Calculated properties

Q: What does DFT (r2SCAN) give for La(HCO2)3 (R3m)?
A: The highest phonon frequency is 3023 cm-1, the mean phonon frequency is 816 cm-1, the Debye temperature of the mean phonon frequency is 1566 K, the widest phonon gap is 1326 cm-1, the zero point energy is 151.8 meV/atom and the isochoric specific heat at 298 K is 0.649 J/(g K).

Q: What does r2SCAN+rVV10 give for a film of BaSiO₃ (001) [P2₁2₁2₁] on TeO₂ (100) [P4₁2₁2]?
A: The work of separation is 0.741 J/m², the shortest distance across is 2.14 Å and the interface dipole is -0.486 eV.

Task: estimate the DFT (r2SCAN) result for orthorhombic Sr₆Pd₂In (Immm).
Answer: electrons per atom (filled shells, Pd 4d) 9.7, band centre from the Fermi level (filled shells, Pd 4d) -2.73 eV, electrons per atom (filled shells, In 5s) 1.7, band centre from the Fermi level (filled shells, In 5s) -5.04 eV, electrons per atom (filled shells, In 5p) 3.4 and band centre from the Fermi level (filled shells, In 5p) -0.99 eV

Q: What does PBEsol+DMFT give for monoclinic CrSeBr (C2/m) (cell parameters taken from CrTeBr)?
A: The largest lasting moment of a d shell in the paramagnet is 3.342 μB and the largest instantaneous moment of a d shell is 3.530 μB.

Task: estimate the DFT (r2SCAN) result for orthorhombic Hf₂TiNi₃ (Pmmn).
Answer: reflectance (450 nm) 48 %, reflectance (550 nm) 51 %, reflectance (633 nm) 52 % and reflectance (650 nm) 52 %

Q: What does DFT (r2SCAN) give for orthorhombic SrCu₂In₅ (Immm)?
A: The formation energy is -0.26 eV/atom.

Q: What does DFT (r2SCAN) give for triclinic Ni₇Rh₂Cu₂ (P1̄)?
A: The field gradient Vzz (Rh) is -0.77 ×10²¹ V/m², the field gradient's asymmetry (Rh) is 0.55, the field gradient Vzz (Cu) is -0.50 ×10²¹ V/m², the field gradient's asymmetry (Cu) is 0.52, the quadrupole coupling size (Cu) is 2.65 MHz and the highest NQR line (Cu) is 1.38 MHz.

Task: estimate the HSE06 + SOC result for monoclinic Y₃SbO₃ (C2/m).
Answer: undoped conductivity over relaxation time (best conducting, 600 K) 0.0084 ×10¹⁸ per Ω m s, undoped conductivity over relaxation time (best conducting, 900 K) 0.28 ×10¹⁸ per Ω m s, undoped conductivity over relaxation time (second, 600 K) 0.00066 ×10¹⁸ per Ω m s, undoped conductivity over relaxation time (second, 900 K) 0.018 ×10¹⁸ per Ω m s, undoped conductivity over relaxation time (third, 600 K) 0.00017 ×10¹⁸ per Ω m s and undoped conductivity over relaxation time (third, 900 K) 0.0051 ×10¹⁸ per Ω m s